Computed values

According to HISS, Cu7Pb (I4/mmm) (remark: doubtful: it relaxed to a cell whose proportions differ from the given one's by over 8%) has a volume of the conventional unit cell (16 atoms) of 218.0 Å³.
At the r2SCAN+U level, monoclinic Mg2CoFe3O6 (C2/m) shows a conventional cell volume of 237.1 Å³ and a number of atoms in the cell of 24.
According to PBEsol, FeMnPtAu5 (Pmm2) has a volume of the conventional unit cell of 126.3 Å³ and a number of formula units Z of 1.
At the PBEsol level, rhombohedral CdZnGe2O6 (R3) shows a cell volume (hexagonal axes) of 320.4 Å³ and a number of formula units Z of 3.